Computed values

When tetragonal MgSb2O6 (P42/mnm, No. 136) (temperature: 300, mass of: Sb, mass: 180.9) is calculated with Boltzmann equation in PET-MAD, on a structure that the potential relaxed and DFT didn't, with Sb's mass set to 180.9, the κ_C/(κ_P + κ_C) at T = 300 K (MLIP-based phonon BTE, mass substitution on one element) is 0.97 %, the proportion of heat-carrying phonon scattering due to 4-phonon interactions at 300 K (Peierls-Boltzmann equation, machine-learning force field, one element assigned a different mass) is 2.7 %, the κ-weighted median phonon MFP at 300 K with mass substitution on one element (Boltzmann transport, ML force field) is 113.8 nm, the κ_lat(300 K) along the a axis from the BTE with MLIP force constants and mass substitution on one element is 25.66 W/mK, the lattice thermal conductivity along the b axis at 300 K from the Boltzmann transport equation using a machine-learning potential with the atomic mass of one element changed is 25.66 W/mK and the κ_lat,c (300 K, BTE, ML potential, mass substitution on one element) is 28.33 W/mK.

We ran r2SCAN+rVV10 on trigonal SrMg2As2 (P-3m1, No. 164) and found that its ab-plane effective electron mass is 0.28 m0 and its electron effective mass along [001] is 1.9 m0.